Computed values

SnNa₂GeBr₆ (space group R3) by PET-MAD-S 1.6 (machine-learned potential) (remark: doubtful: the cell's symmetry or starting geometry may have kept it from a lower structure) -> unit cell volume (hexagonal axes) 934.3 Å³, number of formula units Z 3, volume per atom 31.14 Å³
Cu₂Ni₃Ti (space group P4/mmm) by r2SCAN -> unit cell volume 69.86 Å³, number of atoms in the cell 6
AlAg₂BTe₃Se (space group P1) by PET-OMAD-S (machine-learned potential) -> unit cell volume (Z = 1) 202.7 Å³, volume per atom 25.34 Å³
In₃Ag₇Au₂ (space group Amm2) by PBEsol -> unit cell volume 434.9 Å³, number of formula units Z 2